Calculated properties

r²SCAN with the gap of HSE06, with independent particles gives Sm6RuO12 (R-3) a film's extinction coefficient k at 365 nm of 0.83 and a film's refractive index n at 365 nm of 1.93.
r²SCAN+U with the gap of HSE06, with independent particles predicts that orthorhombic Cr2Mo3O12 has a film's extinction coefficient k at 365 nm of 0.00 and a film's refractive index n at 365 nm of 2.20.
r²SCAN, with independent particles predicts that ScZr4N5 (I4/m) has a film's extinction coefficient k at 365 nm of 0.48 and a film's refractive index n at 365 nm of 1.58.
r²SCAN, with independent particles predicts that Nd2Ru3IrB4 (P-4m2) has a film's extinction coefficient k at 365 nm of 1.72 and a film's refractive index n at 365 nm of 2.68.
r²SCAN, with independent particles predicts that GdPt3 (Pm-3m, no. 221) has a film's extinction coefficient k at 365 nm of 2.92 and a film's refractive index n at 365 nm of 2.40.
r²SCAN with the gap of HSE06, with independent particles gives 3R-MoTe2 a film's extinction coefficient k at 365 nm of 2.20 and a film's refractive index n at 365 nm of 3.85.
r²SCAN, with independent particles predicts that rock-salt TiC (Fm-3m) has a film's extinction coefficient k at 365 nm of 2.48 and a film's refractive index n at 365 nm of 2.83.
r²SCAN, with independent particles gives Ti5Ga2C3 (R-3m) a film's extinction coefficient k at 365 nm of 2.40 and a film's refractive index n at 365 nm of 2.73.